Calculated properties

- Al11PtCa (C2/m): r²SCAN mean Bader charge (Ca) 1.34 e, mean Bader charge (Pt) -4.03 e, mean Bader charge (Al) 0.24 e
- C11H6ClN4O3Re (P-1): r2SCAN+rVV10 mean Bader charge (Re) 1.54 e, mean Bader charge (C) 0.65 e, mean Bader charge (O) -1.19 e, mean Bader charge (N) -1.29 e, mean Bader charge (H) 0.12 e, mean Bader charge (Cl) -0.68 e
- TaCr3Ag2S8 (Pmna): r²SCAN mean Bader charge (Ag) 0.48 e, mean Bader charge (Cr) 1.41 e, mean Bader charge (Ta) 2.25 e, mean Bader charge (S) -0.93 e
- CsIn2Cl3 (Pmc21): r2SCAN+rVV10 mean Bader charge (Cs) 0.85 e, mean Bader charge (In) 0.73 e, mean Bader charge (Cl) -0.77 e